DFT results

With r²SCAN, we obtain for ZnPt₂Ba (space group R3̄m) a Ba 5p orbital occupancy per atom of 6.0, a normalized first moment of the occupied Ba 5p projected density of states about E_F of -13.57 eV, a Pt 5d orbital occupancy per atom of 9.3, a normalized first moment of the occupied Pt 5d projected density of states about E_F of -2.87 eV, a Zn 3d orbital occupancy per atom of 10 and a normalized first moment of the occupied Zn 3d projected density of states about E_F of -7.20 eV.

Calculations on ScHgNaCl₆ (space group P3̄1c) with r2SCAN+rVV10 yield a Hg 5d orbital occupancy per atom of 10, a mean energy of the filled mercury 5d states measured from the valence band edge of -4.96 eV, a Sc 3d orbital occupancy per atom of 1.5, a Cl 3p orbital occupancy per atom of 5.5 and a mean energy of the filled chlorine 3p states measured from the valence band edge of -1.53 eV.

Calculations on AuK₅O₂Br₂ (space group Pbam) with r2SCAN+rVV10 yield a K 3p orbital occupancy per atom of 5.9, a mean energy of the filled potassium 3p states measured from the valence band edge of -13.73 eV, an Au 5d orbital occupancy per atom of 9.4, a mean energy of the filled gold 5d states measured from the valence band edge of -3.24 eV, an O 2p orbital occupancy per atom of 5.2 and a mean energy of the filled oxygen 2p states measured from the valence band edge of -1.64 eV.

Calculations on CaRhPdGe2 (space group I-4m2) with r²SCAN yield a Rh 4d orbital occupancy per atom of 8.5, a normalized first moment of the occupied Rh 4d projected density of states about E_F of -2.84 eV, a Pd 4d orbital occupancy per atom of 9.3, a normalized first moment of the occupied Pd 4d projected density of states about E_F of -3.96 eV, a Ge 4s orbital occupancy per atom of 1.5 and a normalized first moment of the occupied Ge 4s projected density of states about E_F of -9.25 eV.

With r²SCAN, we obtain for UEuRa₂O₆ (space group P2₁/c) a U 5f orbital occupancy per atom of 2.3, an O 2p orbital occupancy per atom of 4.9 and a normalized first moment of the occupied O 2p projected density of states about E_F of -3.63 eV.

Calculations on Ga₂MgP₂ (space group P6₃/mmc) with r²SCAN yield a Ga 4s orbital occupancy per atom of 1.1, a normalized first moment of the occupied Ga 4s projected density of states about E_F of -7.34 eV, a Ga 4p orbital occupancy per atom of 1.9, a P 3p orbital occupancy per atom of 4.2 and a normalized first moment of the occupied P 3p projected density of states about E_F of -3.66 eV.

With r2SCAN+rVV10, we obtain for Cd₃PCl₃ (space group Pnma) a Cd 4d orbital occupancy per atom of 10, a mean energy of the filled cadmium 4d states measured from the valence band edge of -7.47 eV, a P 3p orbital occupancy per atom of 4.5, a mean energy of the filled phosphorus 3p states measured from the valence band edge of -1.00 eV, a Cl 3p orbital occupancy per atom of 5.7 and a mean energy of the filled chlorine 3p states measured from the valence band edge of -2.78 eV.

With r²SCAN, we obtain for CoIr (space group Pmmn) a Co 3d orbital occupancy per atom of 7.7, a normalized first moment of the occupied Co 3d projected density of states about E_F of -2.73 eV, an Ir 5d orbital occupancy per atom of 7.9 and a normalized first moment of the occupied Ir 5d projected density of states about E_F of -3.90 eV.

Calculations on YbCaH₂Cl₂ (space group P4mm) with r²SCAN yield an Yb 5d orbital occupancy per atom of 1.3, a mean energy of the filled ytterbium 5d states measured from the valence band edge of -5.60 eV, an Yb 4f orbital occupancy per atom of 13.9, a mean energy of the filled ytterbium 4f states measured from the valence band edge of -0.06 eV, a H 1s orbital occupancy per atom of 1.4 and a mean energy of the filled hydrogen 1s states measured from the valence band edge of -4.84 eV.

Calculations on Ca₄LaO₁₀B₃ (space group Cm) with r²SCAN yield a La 5d orbital occupancy per atom of 1.1, a mean energy of the filled lanthanum 5d states measured from the valence band edge of -2.23 eV, a La 4f orbital occupancy per atom of 0.2, a mean energy of the filled lanthanum 4f states measured from the valence band edge of -1.20 eV, a B 2p orbital occupancy per atom of 1.1 and a mean energy of the filled boron 2p states measured from the valence band edge of -4.14 eV.

Calculations on Al₂BaSi₂O₈ (space group P3̄m1) with r²SCAN yield a Ba 5p orbital occupancy per atom of 6.0, a mean energy of the filled barium 5p states measured from the valence band edge of -10.87 eV, an Al 3p orbital occupancy per atom of 0.7, a mean energy of the filled aluminum 3p states measured from the valence band edge of -3.46 eV, a Si 3p orbital occupancy per atom of 0.9 and a mean energy of the filled silicon 3p states measured from the valence band edge of -3.89 eV.

With r²SCAN, we obtain for Sn₄AuCr (space group P4/mcc) a Cr 3d orbital occupancy per atom of 5.1, a normalized first moment of the occupied Cr 3d projected density of states about E_F of -2.20 eV, an Au 5d orbital occupancy per atom of 9.6, a normalized first moment of the occupied Au 5d projected density of states about E_F of -4.87 eV, a Sn 5s orbital occupancy per atom of 1.6 and a normalized first moment of the occupied Sn 5s projected density of states about E_F of -7.02 eV.

With r2SCAN+rVV10, we obtain for C6H8FNO2 (space group P41) a N 2p orbital occupancy per atom of 3.8, a mean energy of the filled nitrogen 2p states measured from the valence band edge of -3.19 eV, a F 2p orbital occupancy per atom of 5.3 and a mean energy of the filled fluorine 2p states measured from the valence band edge of -4.74 eV.

With r2SCAN+U, we obtain for Mn₈BiLa₃O₂₀ (space group Pm) a La 5d orbital occupancy per atom of 1.1, a mean energy of the filled lanthanum 5d states measured from the valence band edge of -3.25 eV, a La 4f orbital occupancy per atom of 0.2, a mean energy of the filled lanthanum 4f states measured from the valence band edge of -2.23 eV, a Bi 6s orbital occupancy per atom of 1.8 and a mean energy of the filled bismuth 6s states measured from the valence band edge of -7.96 eV.

With r²SCAN, we obtain for Sn₂ZnY₃ (space group Pnma) a Sn 5p orbital occupancy per atom of 3.4 and a normalized first moment of the occupied Sn 5p projected density of states about E_F of -2.33 eV.

With r2SCAN+U, we obtain for URb₅F₉ (space group Cmc2₁) a F 2p orbital occupancy per atom of 5.7 and a mean energy of the filled fluorine 2p states measured from the valence band edge of -4.13 eV.